r²SCAN+rVV10 run on IrPtBi6 [C2/m] finished: Drude plasma energy ħΩ_p = 2.48 eV, vF,rms = 3.33 ×10⁵ m/s, product of resistivity and mean free path = 30.5 ×10⁻¹⁶ Ω m², lowest free-carrier plasma energy = 2.36 eV, largest principal value of ωp = 2.57 eV, electrical resistivity times electron mean free path (ρ·λ) for transport along the best axis = 29.0 ×10⁻¹⁶ Ω m²
r²SCAN run on CaScPt2Ga4 [Amm2] finished: resistivity–mean free path product along the worst axis = 19.1 ×10⁻¹⁶ Ω m²
HSE06 + spin-orbit coupling run on SrGa₂Te₄ [I422] finished: undoped electrical conductivity over relaxation time at 600 K = 0.0031 ×10¹⁸ per Ω m s, undoped electrical conductivity over relaxation time at 900 K = 0.058 ×10¹⁸ per Ω m s
r²SCAN run on ScMg₆Zn₆ [Immm] finished: 400–700 nm absorption cross section per volume of a sphere in water in the small-particle limit = 8.4 μm²/μm³, 700–1350 nm absorption cross section per volume of a sphere in water in the small-particle limit = 2.8 μm²/μm³
LDA (VWN) run on Sc2RuNi [P4/mmm] finished: density of states within about 0.2 eV of the Fermi energy = 0.403 states/eV per atom, average electron speed at the Fermi level = 4.367 10⁵ m/s
r²SCAN+U run on Ba₈Gd₄Cu₁₂O₂₇ [C2/m] finished: formation energy = -2.09 eV atom⁻¹
r²SCAN+U run on 3R-AgCoO₂ (011̄2) surface, NM calculation finished: surface ionization potential = 5.17 eV
r²SCAN run on MgNiIr [Imma] finished: electric field gradient Vzz at Mg = -0.71 ×10²¹ V/m², electric field gradient asymmetry η at the magnesium nucleus = 0.61, Mg NQCC (absolute value) = 3.44 MHz, highest-frequency Mg NQR line = 0.970 MHz, electric field gradient Vzz at Ni = 1.66 ×10²¹ V/m², electric field gradient asymmetry η at the nickel nucleus = 0.43
LDA run on MnFe₂Ni [I4/mmm] (remark: doubtful) finished: magnetic moment per atom = 0.46 μB/atom
r²SCAN+U run on Ba₃LaMo₃O₁₂ [R3c] finished: G-modulus = 9 GPa, E = 26 GPa
r²SCAN run on CaScMgIn [F4̄3m] finished: Sc 3d electron count per atom (filled states) = 1.9, Sc 3d-band center vs. EF (occupied states) = -1.29 eV, In 5s electron count per atom (filled states) = 1.4, In 5s-band center vs. EF (occupied states) = -5.76 eV, In 5p electron count per atom (filled states) = 3.4, In 5p-band center vs. EF (occupied states) = -1.91 eV
r²SCAN run on V₂Pt₉Ga [P4/mmm] finished: volume scaling exponent of the magnetic moment = 1.45, bulk modulus = 248 GPa
r²SCAN+rVV10 run on Bi₃GeS₆ [Cmc2₁] finished: distance between the nearest germanium and sulfur atoms = 2.21 Å, distance between the nearest bismuth and sulfur atoms = 2.72 Å
r²SCAN+U run on LiNi(SO₄)₂ [P1] finished: distance between the nearest sulfur and oxygen atoms = 1.44 Å, distance between the nearest lithium and oxygen atoms = 1.87 Å, distance between the nearest nickel and oxygen atoms = 1.94 Å
r²SCAN run on Y₂ScIn₂ [P4/mbm] finished: cell volume per atom = 27.4 Å³ per atom
r²SCAN+rVV10 run on Ca₃Nb₂O₈ [C2/m] finished: cell volume per atom = 14.3 Å³ per atom